Crystal; Symmetry; Method; Result
hexagonal BaPd3Pt2; #191; r2SCAN; "field gradient Vzz (Ba) 12.5 ×10²¹ V/m²; field gradient's asymmetry (Ba) 0.00; quadrupole coupling size (Ba) 71.2 MHz; highest NQR line (Ba) 35.6 MHz; field gradient Vzz (Pd) -3.24 ×10²¹ V/m²"
tetragonal Sc3MgZr2; #123; r2SCAN; "field gradient Vzz (Mg) -0.48 ×10²¹ V/m²; field gradient's asymmetry (Mg) 0.00; quadrupole coupling size (Mg) 2.33 MHz; highest NQR line (Mg) 0.700 MHz; field gradient Vzz (Zr) 1.04 ×10²¹ V/m²; field gradient's asymmetry (Zr) 0.00"
GeSiO4; P3121; r2SCAN; "field gradient Vzz (Ge) 2.20 ×10²¹ V/m²; field gradient's asymmetry (Ge) 0.54; quadrupole coupling size (Ge) 10.4 MHz; highest NQR line (Ge) 1.69 MHz; field gradient Vzz (Si) 0.46 ×10²¹ V/m²; field gradient's asymmetry (Si) 0.94"
trigonal YGaSn; #156; r2SCAN; "field gradient Vzz (Y) 2.76 ×10²¹ V/m²; field gradient's asymmetry (Y) 0.00; field gradient Vzz (Ga) 1.66 ×10²¹ V/m²; field gradient's asymmetry (Ga) 0.00; quadrupole coupling size (Ga) 6.87 MHz; highest NQR line (Ga) 3.44 MHz"
monoclinic Rh2In5; #12; r2SCAN; "field gradient Vzz (Rh) -1.20 ×10²¹ V/m²; field gradient's asymmetry (Rh) 0.79"
tetragonal LaGdCu2O2Se2; #99; r2SCAN; "field gradient Vzz (La) 5.21 ×10²¹ V/m²; field gradient's asymmetry (La) 0.00; quadrupole coupling size (La) 26.0 MHz; highest NQR line (La) 5.56 MHz; field gradient Vzz (Gd) 16.6 ×10²¹ V/m²; field gradient's asymmetry (Gd) 0.00"
tetragonal Ca2Pd5Sn; #107; r2SCAN; "field gradient Vzz (Ca) 1.08 ×10²¹ V/m²; field gradient's asymmetry (Ca) 0.21; quadrupole coupling size (Ca) 1.06 MHz; highest NQR line (Ca) 0.227 MHz; field gradient Vzz (Sn) 6.61 ×10²¹ V/m²; field gradient's asymmetry (Sn) 0.00"
tetragonal Ba2Pt4AgSn3; #115; r2SCAN; "field gradient Vzz (Ba) -2.19 ×10²¹ V/m²; quadrupole coupling size (Ba) 12.5 MHz; highest NQR line (Ba) 6.30 MHz; field gradient Vzz (Ag) 4.41 ×10²¹ V/m²; field gradient's asymmetry (Ag) 0.00"
orthorhombic YCoAg; #63; r2SCAN; "field gradient Vzz (Y) -2.31 ×10²¹ V/m²; field gradient's asymmetry (Y) 0.35; field gradient Vzz (Co) -2.64 ×10²¹ V/m²; field gradient's asymmetry (Co) 1; quadrupole coupling size (Co) 26.8 MHz; highest NQR line (Co) 5.13 MHz"
hexagonal HoHTe; #187; r2SCAN; "field gradient Vzz (H) -0.38 ×10²¹ V/m²; field gradient's asymmetry (H) 0.00; quadrupole coupling size (H) 0.026 MHz; highest NQR line (H) 0.020 MHz; field gradient Vzz (Te) 8.92 ×10²¹ V/m²; field gradient's asymmetry (Te) 0.00"
monoclinic Hf2Ti3Fe2; #12; r2SCAN; "field gradient Vzz (Hf) 6.09 ×10²¹ V/m²; field gradient's asymmetry (Hf) 0.35; quadrupole coupling size (Hf) 496 MHz; highest NQR line (Hf) 105 MHz; field gradient Vzz (Fe) 3.91 ×10²¹ V/m²; field gradient's asymmetry (Fe) 0.11"
hexagonal YbMg2Cu9; #194; r2SCAN; "field gradient Vzz (Mg) 0.10 ×10²¹ V/m²; field gradient's asymmetry (Mg) 0.00; quadrupole coupling size (Mg) 0.471 MHz; highest NQR line (Mg) 0.141 MHz"
trigonal CdNiIO6; #163; r2SCAN; "field gradient Vzz (I) 3.86 ×10²¹ V/m²; field gradient's asymmetry (I) 0.47; quadrupole coupling size (I) 64.3 MHz; highest NQR line (I) 18.5 MHz; field gradient Vzz (O) -13.9 ×10²¹ V/m²; field gradient's asymmetry (O) 0.80"
Ra2LaCu2CoO7; Pmmm; r²SCAN+U; "field gradient Vzz (Ra) -19.0 ×10²¹ V/m²; field gradient's asymmetry (Ra) 0.38; field gradient Vzz (La) -10.4 ×10²¹ V/m²; field gradient's asymmetry (La) 0.17; quadrupole coupling size (La) 51.7 MHz; highest NQR line (La) 11.0 MHz"
monoclinic AgPaSe3; #12; r²SCAN+rVV10; "field gradient Vzz (Ag) 4.75 ×10²¹ V/m²; field gradient's asymmetry (Ag) 0.41; field gradient Vzz (Pa) 20.5 ×10²¹ V/m²; field gradient's asymmetry (Pa) 0.48"
monoclinic (H3O)2SiF6·2H2O; #14; r²SCAN+rVV10; "field gradient Vzz (Si) -1.54 ×10²¹ V/m²; field gradient's asymmetry (Si) 0.58"
cubic Na3SeF; #221; r2SCAN; "field gradient Vzz (Na) -1.11 ×10²¹ V/m²; field gradient's asymmetry (Na) 0.00; quadrupole coupling size (Na) 2.79 MHz; highest NQR line (Na) 1.39 MHz; field gradient Vzz (Se) 0.00 ×10²¹ V/m²; field gradient Vzz (F) 0.00 ×10²¹ V/m²"
triclinic C14H10CuN2O11Sr; #2; r²SCAN+rVV10; "field gradient Vzz (Sr) 3.20 ×10²¹ V/m²; field gradient's asymmetry (Sr) 0.99; quadrupole coupling size (Sr) 23.6 MHz; highest NQR line (Sr) 3.59 MHz; field gradient Vzz (Cu) -11.3 ×10²¹ V/m²; field gradient's asymmetry (Cu) 0.28"
orthorhombic antimony selenobromide; #62; r²SCAN+rVV10; "field gradient Vzz (Br) -20.2 ×10²¹ V/m²; field gradient's asymmetry (Br) 0.43; quadrupole coupling size (Br) 151 MHz; highest NQR line (Br) 77.8 MHz"
monoclinic RbSc5Se8; #12; r²SCAN+rVV10; "field gradient Vzz (Rb) 4.08 ×10²¹ V/m²; field gradient's asymmetry (Rb) 0.70; quadrupole coupling size (Rb) 13.2 MHz; highest NQR line (Rb) 7.09 MHz"
rhombohedral Y8As3PS3; #166; r2SCAN; "field gradient Vzz (S) 1.05 ×10²¹ V/m²; field gradient's asymmetry (S) 0.11; quadrupole coupling size (S) 1.77 MHz; highest NQR line (S) 0.887 MHz"
monoclinic Fr2LiCoF6; #12; r²SCAN+U; "field gradient Vzz (Li) 0.156 ×10²¹ V/m²; field gradient's asymmetry (Li) 0.56; quadrupole coupling size (Li) 0.151 MHz; highest NQR line (Li) 0.079 MHz"
tetragonal Ba3Sc2S6; #139; r²SCAN+rVV10; "field gradient Vzz (Sc) 2.88 ×10²¹ V/m²; field gradient's asymmetry (Sc) 0.00; quadrupole coupling size (Sc) 15.3 MHz; highest NQR line (Sc) 3.29 MHz"
trigonal RbPbMgCl6; #163; r²SCAN+rVV10; "field gradient Vzz (Rb) -1.80 ×10²¹ V/m²; field gradient's asymmetry (Rb) 0.02; quadrupole coupling size (Rb) 5.80 MHz; highest NQR line (Rb) 2.90 MHz; field gradient Vzz (Pb) 2.66 ×10²¹ V/m²; field gradient's asymmetry (Pb) 0.00"
CaNbO3; Pnma; r2SCAN; "field gradient Vzz (Ca) -1.89 ×10²¹ V/m²; field gradient's asymmetry (Ca) 0.35; quadrupole coupling size (Ca) 1.87 MHz; highest NQR line (Ca) 0.395 MHz; field gradient Vzz (Nb) -2.70 ×10²¹ V/m²; field gradient's asymmetry (Nb) 0.27"
monoclinic Sc2CrF8; #12; r²SCAN+U; "field gradient Vzz (Sc) -3.06 ×10²¹ V/m²; field gradient's asymmetry (Sc) 0.47; quadrupole coupling size (Sc) 16.3 MHz; highest NQR line (Sc) 3.41 MHz; field gradient Vzz (Cr) 6.20 ×10²¹ V/m²; field gradient's asymmetry (Cr) 0.31"
tetragonal Th2OsPt3Si4; #115; r2SCAN; "field gradient Vzz (Th) 11.5 ×10²¹ V/m²; field gradient's asymmetry (Th) 0.38; quadrupole coupling size (Th) 868 MHz; highest NQR line (Th) 253 MHz"
orthorhombic RbAgCdSe2; #67; r²SCAN+rVV10; "field gradient Vzz (Cd) 4.11 ×10²¹ V/m²; field gradient's asymmetry (Cd) 0.89; field gradient Vzz (Se) 7.46 ×10²¹ V/m²; field gradient's asymmetry (Se) 0.85"
Ba2CuIO6; I4/mmm; r2SCAN; "field gradient Vzz (Ba) 0.08 ×10²¹ V/m²; field gradient's asymmetry (Ba) 0.00; quadrupole coupling size (Ba) 0.438 MHz; highest NQR line (Ba) 0.219 MHz; field gradient Vzz (Cu) 1.41 ×10²¹ V/m²; field gradient's asymmetry (Cu) 0.00"
triclinic Ga11O15N; #1; r2SCAN; "field gradient Vzz (N) 2.69 ×10²¹ V/m²; field gradient's asymmetry (N) 0.28; quadrupole coupling size (N) 1.33 MHz; highest NQR line (N) 1.09 MHz"
hexagonal Sc4InSnN2; #187; r2SCAN; "field gradient Vzz (N) 0.25 ×10²¹ V/m²; field gradient's asymmetry (N) 0.00; quadrupole coupling size (N) 0.122 MHz; highest NQR line (N) 0.091 MHz"
tetragonal ordered LaSbTe0.5S0.5; #99; r²SCAN+rVV10; "field gradient Vzz (Sb) -45.0 ×10²¹ V/m²; field gradient's asymmetry (Sb) 0.01; quadrupole coupling size (Sb) 591 MHz; highest NQR line (Sb) 177 MHz; field gradient Vzz (Te) -5.47 ×10²¹ V/m²; field gradient's asymmetry (Te) 0.00"